amorphous Si63H19N18 at 2.310 g/cm³ / r2SCAN+rVV10 (remark: a learned potential made the glass) / vibrational entropy S_vib at 300 K 1.76 k_B per atom / E_ZPE 105 meV atom⁻¹
orthorhombic Ni4Y3Ge4 [Immm] / r2SCAN / ΔE_hull 8 meV atom⁻¹ / cohesive energy per atom 5.00 eV atom⁻¹ / N(EF) 0.62 per eV per atom / unenhanced Sommerfeld coefficient γ 15.9 mJ/(mol K²) / crystallographic density Dx 6.89 g/cm3
tetragonal PtNb [P4/mmm] / PBEsol / minimum optical phonon frequency ω_min at the Γ point (imaginary modes negative) 144.7 cm^-1 / directionally averaged linear coefficient of thermal expansion (CTE) at 300 K 7.297 ppm/°C / basal-plane linear expansion coefficient α⊥ at 300 K 7.960 ppm/°C / linear thermal expansion coefficient parallel to the c axis at 300 K 5.971 ppm/°C / average Grüneisen parameter at 300 K 2.228 / heat capacity at constant pressure (300 K) 48.98 J/(mol K)
hexagonal Bi2InAu2 [P6_3/mmc] / r2SCAN+rVV10 / ΔE_hull 92 meV atom⁻¹ / cohesive energy per atom 3.09 eV atom⁻¹ / N(EF) 0.37 per eV per atom / unenhanced Sommerfeld coefficient γ 4.30 mJ/(mol K²) / crystallographic density Dx 11.93 g/cm3 / spin-orbit-corrected formation energy per atom 0.002 eV atom⁻¹
tetragonal NbP [I4_1md] / r2SCAN / specific heat (300 K) 0.351 J/(g K) / electronic heat capacity 0.2 J/(mol K)
monoclinic NiY6Te5 [C2/m] / r2SCAN+rVV10 / ΔE_hull 0.0 meV atom⁻¹ / cohesive energy per atom 5.05 eV atom⁻¹ / N(EF) 0.27 per eV per atom / unenhanced Sommerfeld coefficient γ 7.7 mJ/(mol K²) / crystallographic density Dx 5.96 g/cm3 / spin-orbit-corrected formation energy per atom -1.415 eV atom⁻¹
cubic AgPdY2 [Fm-3m] / r2SCAN / minimum optical phonon frequency ω_min at the Γ point (imaginary modes negative) 56.22 cm^-1 / directionally averaged linear coefficient of thermal expansion (CTE) at 300 K 14.60 ppm/°C / average Grüneisen parameter at 300 K 2.014 / heat capacity at constant pressure (300 K) 102.16 J/(mol K) / 298.15 K entropy 188.80 J/(mol K)
CaCoF6 [R-3] / r2SCAN+U / CV,m at 50 K 34.4 J/(mol K) / CV,m at 100 K 75.2 J/(mol K) / CV,m at 200 K 132.8 J/(mol K) / CV,m at 298 K 160.8 J/(mol K) / CV,m at 600 K 188.0 J/(mol K) / CV,m at 1000 K 195.2 J/(mol K)
phenakite-type Be2GeO4 / a learned potential, quasi-harmonic to first order, at constant pressure, on a structure that the potential relaxed and DFT didn't / constant-pressure heat capacity at 300 K from a machine-learning potential 102.2 J/(mol K)
tetragonal CuGd2O4 [I4/mmm] / PBEsol+DMFT / Sommerfeld constant 3.423 mJ/(mol K²)
MnP-type PdGe [Pnma] / PBEsol+DMFT / Sommerfeld constant 1.078 mJ/(mol K²)
orthorhombic Al5Ga4Zn [Pmmm] / r2SCAN / ΔE_hull 89 meV atom⁻¹ / cohesive energy per atom 2.99 eV atom⁻¹ / N(EF) 0.37 per eV per atom / unenhanced Sommerfeld coefficient γ 8.7 mJ/(mol K²) / crystallographic density Dx 4.89 g/cm3
E-phase NiTiSi / r2SCAN / lattice vibrational entropy at 50 K 1.8 J/(mol K) / lattice vibrational entropy at 100 K 12.9 J/(mol K) / lattice vibrational entropy at 200 K 42.0 J/(mol K) / lattice vibrational entropy at 298 K 65.7 J/(mol K) / lattice vibrational entropy at 600 K 114.0 J/(mol K) / lattice vibrational entropy at 1000 K 151.2 J/(mol K)
monoclinic Pd2Mg2Si [C2/c] / r2SCAN / ΔE_hull 32 meV atom⁻¹ / cohesive energy per atom 3.87 eV atom⁻¹ / N(EF) 0.31 per eV per atom / unenhanced Sommerfeld coefficient γ 3.70 mJ/(mol K²) / crystallographic density Dx 5.74 g/cm3
Na3Li3Cr2F12 [Ia-3d] / r2SCAN+U / CV,m at 50 K 64 J/(mol K) / CV,m at 100 K 184 J/(mol K) / CV,m at 200 K 334 J/(mol K) / CV,m at 298 K 406 J/(mol K) / CV,m at 600 K 472 J/(mol K) / CV,m at 1000 K 488 J/(mol K)
tetragonal GaMnAg2Se4 [I-4] / r2SCAN+rVV10 / ΔE_hull 54 meV atom⁻¹ / cohesive energy per atom 3.43 eV atom⁻¹ / N(EF) 0.40 per eV per atom / unenhanced Sommerfeld coefficient γ 7.60 mJ/(mol K²) / crystallographic density Dx 5.54 g/cm3
monoclinic TaLa2NaO6 [P2_1/c] / r2SCAN, quasi-harmonic to first order, at constant pressure, with the electrons' part, if any / Cp(300 K) from r2SCAN 207 J/(mol K)
orthorhombic RhIrPb2N2 [Pmmm] / PBEsol+DMFT / Sommerfeld constant 5.610 mJ/(mol K²)
amorphous Ta62Nb23B8Pd7 / r2SCAN (remark: a learned potential made the glass) / vibrational entropy S_vib at 300 K 4.40 k_B per atom / E_ZPE 30.3 meV atom⁻¹
rhombohedral Pt4PdTe8 [R-3m] / r2SCAN+rVV10 / ΔE_hull 71 meV atom⁻¹ / cohesive energy per atom 4.11 eV atom⁻¹ / N(EF) 0.39 per eV per atom / unenhanced Sommerfeld coefficient γ 12.0 mJ/(mol K²) / crystallographic density Dx 9.35 g/cm3 / spin-orbit-corrected formation energy per atom -0.324 eV atom⁻¹
Sm3AlC [Pm-3m] / r2SCAN / N(EF) 0.26 per eV per atom / unenhanced Sommerfeld coefficient γ 3.10 mJ/(mol K²) / crystallographic density Dx 6.46 g/cm3
tetragonal Ga3FeSc4 [P4/mmm] / PBEsol+DMFT / Sommerfeld constant 7.896 mJ/(mol K²)
TaRhSi [P21/m] / r2SCAN / ΔE_hull 38 meV atom⁻¹ / cohesive energy per atom 6.87 eV atom⁻¹ / N(EF) 0.31 per eV per atom / unenhanced Sommerfeld coefficient γ 2.22 mJ/(mol K²) / crystallographic density Dx 11.87 g/cm3 / spin-orbit-corrected formation energy per atom -0.851 eV atom⁻¹
cubic RhLaBa2O6 [Fm-3m] / r2SCAN / ΔE_hull 0.0 meV atom⁻¹ / cohesive energy per atom 5.52 eV atom⁻¹ / N(EF) 0.38 per eV per atom / unenhanced Sommerfeld coefficient γ 8.9 mJ/(mol K²) / crystallographic density Dx 6.50 g/cm3